Computed values

Formula & Symmetry & System & Method & Result \\
\hline
triclinic AsHLi$_{2}$S$_{4}$ & P1 & - & PBEsol & volume 18.9 Å³ per atom \\
cubic CsH(110)/cubic ZnAl$_{2}$O$_{4}$(110) junction & - & - & r²SCAN+rVV10 & work of separation 1.04 J/m²; shortest distance across 1.57 Å; interface dipole -1.91 eV \\
cubic BeHg$_{3}$S$_{4}$ & P$\bar{4}$3m & biaxially strained by +2.4% in the (001) plane & r2SCAN & calculated band gap 0.66 eV \\
trigonal CN$_{2}$O$_{2}$Yb$_{2}$ & P$\bar{3}$m1 & (0001)-oriented surface, top layer O, then Yb & r2SCAN & outer atoms move out from slab middle (O) 0.04 Å \\
hexagonal ScTa$_{3}$Zr$_{2}$ & P$\bar{6}$2m & - & PET-OMat-S (machine-learned potential) & formation energy 0.21 eV per atom \\
NiB2O4 & C2/c & - & r2SCAN & shear modulus 126 GPa; Young's modulus 315 GPa \\
triclinic C$_{22}$H$_{18}$CdN$_{8}$O$_{8}$ & P$\bar{1}$ & - & r²SCAN+rVV10 & bulk modulus 20 GPa \\
tetragonal Fe$_{2}$IrNi$_{9}$ & P4/mmm & 193Ir Mössbauer effect & r2SCAN & isomer shift against Ir metal (Ir) 0.77 mm/s \\
rhombohedral OZr$_{3}$ & R$\bar{3}$m & (22$\bar{4}$3)-oriented surface & r2SCAN & work function 3.03 eV \\
tetragonal MoO$_{2}$(100)/β-Lu$_{2}$Si$_{2}$O$_{7}$(110) junction & - & - & r²SCAN+rVV10 & shortest distance across 2.13 Å; interface dipole 1.35 eV \\
monoclinic InNb$_{2}$Ta$_{3}$ & C2/m & - & r2SCAN & reflectance (450 nm) 48 %; reflectance (550 nm) 55 %; reflectance (633 nm) 59 %; reflectance (650 nm) 59 % \\
orthorhombic AlMnSr$_{2}$Te$_{5}$ & Cmc2$_{1}$ & - & r²SCAN+rVV10 & quadrupole coupling size (Al) 3.31 MHz; highest NQR line (Al) 0.919 MHz \\